DFT results

Crystal	Symmetry	System	Theory	Remark	Result
Ag2HgSiTe4	I-42m	-	HSEsol	-	atomic volume 30.4 Å^3/atom
vacancy-ordered double perovskite Rb2HfCl6	Fm-3m	-	AM05	-	calculated minimum direct band gap 4.179 eV
hexagonal InNiY	P-62m, No. 189	-	r²SCAN	-	ρ(300 K) 47.0 micro-ohm cm
tetragonal In2Ni9Nb	P4/mmm, No. 123	-	r²SCAN	-	ΔEf -0.15 eV atom⁻¹
orthorhombic Co7Fe	Cmmm, No. 65	-	r²SCAN	-	product of resistivity and electron mean free path along the least favourable axis 9.07 ×10⁻¹⁶ Ω m²; degree of spin polarization of the current 59 %
BeZnSi2As4	I-4	(110) surface, ending in BeSiAs2 over ZnSiAs2, from the bulk band edges	HSE	-	surface electron affinity 3.82 eV
monoclinic Cr3MnLi4O8	C2/m, No. 12	-	r²SCAN+U	-	atomic volume 8.8 Å^3/atom
monoclinic W2NbS4Te2	Cm, No. 8	-	HISS	-	calculated VBM–CBM gap 0.00 eV
tetragonal WO3(001)/TiO2(112) (I41/amd) heterojunction	-	-	r²SCAN+rVV10 with HSE06 band edges	-	valence band offset Ev(film) − Ev(substrate) 0.03 eV; conduction band offset Ec(film) − Ec(substrate) -1.89 eV
rhombohedral Pu3AgRb4S8	R-3m, No. 166	-	r²SCAN+rVV10	-	magnitude of the Pu spin magnetic moment with spin-orbit coupling 4.08 Bohr magnetons; net μ_spin (SOC) 12.54 μB per formula unit
film of monoclinic CuAl(001) on monoclinic Ga2O3(100)	-	-	r²SCAN+rVV10	this method failed a lab check: work of separation	work of separation 1.31 J m⁻²
Ba2ZnGe2OS6	P-421m	-	r²SCAN	-	mean linear CTE at room temperature 10.6 10⁻⁶/K; mean αL (300–1000 K) 11.3 10⁻⁶/K; coefficient of thermal expansion at room temperature in the full quasiharmonic approximation 11.1 10⁻⁶/K; average Gruneisen parameter at room temperature 0.98; thermal pressure coefficient γV at room temperature 1.4 MPa/K; relative volume increase due to zero-point motion 0.48 % of volume
tetragonal Mn5Sb4	I4/m, No. 87	-	r²SCAN	-	magnitude of the Mn spin magnetic moment with spin-orbit coupling 3.92 Bohr magnetons; net μ_spin (SOC) 11.08 μB per formula unit
FeNF2	C2/m	-	r²SCAN+U+rVV10 and HSE06	-	centre of the most intense infrared absorption band 295 1/cm; integrated molar absorption coefficient of the strongest IR band 244 km/mol; IR intensity summed over all modes 606 km/mol; highest infrared-active longitudinal optical mode frequency 497 1/cm
Sn4Te3Se	Cmmm	holes	r²SCAN + spin-orbit coupling	The undoped crystal's own electrons and holes change the coefficient by 10 μV/K or more up to 10¹⁹ per cm³ at 300 K, up to 10¹⁹ at 600 K and up to 10²⁰ at 900 K, and the second set's often at heavier doping and lower temperature too. Those values, of which some even have their sign reversed, hang on the overlap, and on giving electrons and holes the same relaxation time. r2SCAN can close a real gap. HSE06 gives these bands no gap	thermoelectric power at room temperature and a carrier density of 1e+18 cm⁻³ -23 uV/K; thermoelectric power at room temperature and a carrier density of 1e+19 cm⁻³ 54 uV/K; thermoelectric power at room temperature and a carrier density of 1e+20 cm⁻³ 78 uV/K
Sc4AgInAl2	R-3m	-	r²SCAN	-	product of resistivity and electron mean free path along the least favourable axis 20.4 ×10⁻¹⁶ Ω m²
hexagonal AuBaAs	P-6m2, No. 187	-	r²SCAN	-	lowest optical phonon frequency at Γ (imaginary shown as negative) 71.23 1/cm
rhombohedral ZnHOF	R3m, No. 160	started as Cm	r²SCAN	-	lowest optical phonon frequency at Γ (imaginary shown as negative) 163.6 1/cm; one-third of the trace of the high-frequency dielectric tensor 2.576; long-wavelength index of refraction (isotropic average) 1.605
tetragonal CoMn2Po	P4/nmm, No. 129	-	r²SCAN	-	magnetic moment per atom 2.25 μB per atom
rhombohedral AuAgLa2	R-3m, No. 166	-	r²SCAN	-	ΔEf -0.43 eV atom⁻¹
monoclinic InAc2TbO6	P21/c, No. 14	-	HSE	4f levels left out	calculated minimum direct energy gap 5.46 eV; calculated fundamental gap including spin–orbit effects 5.03 eV; calculated SOC-corrected minimum direct gap 5.39 eV
rhombohedral ordered Ga0.25Al0.75N	R3m, No. 160	-	GGA-PBEsol	-	total (electronic + ionic) dielectric constant 9.0
Ta3Ru3Ga2	R3m	-	r²SCAN	-	mass per unit volume 13.42 g/cm^3; mean distance to the closest neighbouring atom 2.662 Å; lattice parameter along the a axis 4.416 Å; lattice constant c 21.66 Å; mean first-shell distance ⟨R⟩ for the Ta site 2.793 Å
orthorhombic aluminum sulfide	Imm2, No. 44	-	r²SCAN	-	atomic volume 21.9 Å^3/atom
CdHgSeTe	P2	In substituting for Cd (next to 1 Se and 3 Te), 1 in 6	vdW-DF2	-	calculated occupied-unoccupied gap 0.000 eV
alpha-ZrI2	P21/m	-	r²SCAN + spin-orbit coupling	The undoped crystal's own electrons and holes change the coefficient by 10 μV/K or more up to 10¹⁸ per cm³ at 300 K, up to 10²⁰ at 600 K and up to 10²⁰ at 900 K, and the second set's often at heavier doping and lower temperature too. Those values, of which some even have their sign reversed, hang on the gap, and on giving electrons and holes the same relaxation time. r2SCAN usually makes a gap too narrow	intrinsic conductivity per relaxation time σ/τ at room temperature along the least conductive axis 0.0099 ×10¹⁸ per Ω m s; intrinsic conductivity per relaxation time σ/τ at 600 K along the least conductive axis 0.33 ×10¹⁸ per Ω m s; intrinsic conductivity per relaxation time σ/τ at 900 K along the least conductive axis 1.1 ×10¹⁸ per Ω m s
Zn2PdO4	P4122	-	r²SCAN	-	magnetic moment per atom 0.00 μB per atom
cubic rubidium auride	Pm-3m, No. 221	-	r²SCAN	-	ΔEf -0.30 eV atom⁻¹
orthorhombic Ti3Sc2CN4	Cmcm, No. 63	(010) slab, slab: large	r²SCAN	-	H adsorption energy (r2SCAN) 0.39 eV
tetragonal SnZn2Ag2	P4/mbm, No. 127	-	r²SCAN	-	product of resistivity and electron mean free path along the least favourable axis 10.8 ×10⁻¹⁶ Ω m²
orthorhombic YBaLiTe3	Cmcm, No. 63	-	r²SCAN+rVV10	-	ΔEf -1.75 eV atom⁻¹
ScTa4Fe5	P4/mmm	-	r²SCAN	-	ΔEf -0.04 eV atom⁻¹